| formula | symmetry | theory | unit cell volume [Å³] | number of formula units Z |
|---|---|---|---|---|
| In₄Pd₂CaBa | Amm2 | r2SCAN | 395.7 | 2 |